First-principles data

When AlGa2FeO6 in P-6m2, No. 187 is calculated with r2SCAN+U, the compression modulus is 213 GPa.

We ran r2SCAN+rVV10 shifted to the HSE06 gap on Pu2BiTl3S6 in C2/m, No. 12 and found that its long-wavelength refractive index is 2.80, its ion-clamped dielectric constant is 7.83, its index of refraction at 589 nm is 3.04, its Δn(λ → ∞) is 0.057, its optical anisotropy Δn (589 nm) is 0.142 and its optical absorption edge at 1 μm⁻¹ (direct transitions only) is 1.91 eV.

When ZnIrFe2 in P4/mmm, No. 123 is calculated with PBEsol, the atomic volume is 12.6 Å³/atom.

When Ba3AsBr2 in Immm, No. 71 is calculated with r2SCAN+rVV10, the ħω_p (intraband, unscreened) is 3.09 eV, the lowest of the three principal unscreened plasma energies is 2.95 eV, the energy of the lowest-lying plasmon is 1.38 eV, the spectral width of the transmission window above the plasmon is 0.54 eV, the absorptance averaged over the solar spectrum in the opaque limit is 68 % and the visible light transmission (VLT) through a 10 nm film is 76 %.

We ran r2SCAN on LuCm3V4O16 in C222 and found that its E above hull is 6 meV/atom, its cohesive energy of the solid is 6.51 eV per atom, its crystallographic density D_x is 6.87 g/cm3, its net magnetisation is 7 μB per formula unit and its spin-orbit-corrected formation energy per atom is -3.175 eV per atom.

When ZnZr5 in P-62m, No. 189 is calculated with PBEsol, the atomic volume is 20.9 Å³/atom.

We ran r2SCAN+rVV10 on TlInGaBr3 in P21/m and found that its atomic volume is 31.3 Å³/atom.

We ran HSE06 on a neutral Ge-on-Si antisite defect (Ge_Si) (site 4 of 5) in GeSi2 in P-4m2, No. 115 (48-atom simulation cell) and found that its theoretical largest energy gap near the Fermi level is 1.008 eV and its theoretical HOMO-LUMO gap is 1.008 eV.

When I4/mmm WSi2(001) on Pmn21 Cu2MgSiSe4(010) is calculated with r2SCAN+rVV10 with HSE06 band edges (remark: this method failed a lab check: a barrier's change between two metals on one substrate), the Schottky barrier height for electrons is 0.751 eV and the Schottky barrier height for holes is 1.37 eV.

We ran r2SCAN on Ni2Sr3O6 in I4/mmm, No. 139 and found that its antiferromagnetic-to-paramagnetic transition temperature is 191 K, its mean-field critical temperature is 236 K, its paramagnetic Curie temperature θ_p is 205 K, its magnon band width is 176 meV and its min. magnon speed is 11 km s⁻¹.

We ran r2SCAN on Rh3NiO6 in P2/m, No. 10 and found that its shear modulus μ is 85 GPa and its tensile modulus is 226 GPa.

We ran r2SCAN on IrNi2Nb in Cmcm, No. 63 and found that its product of resistivity and electron mean free path along the least favourable axis is 42.9 ×10⁻¹⁶ Ω m².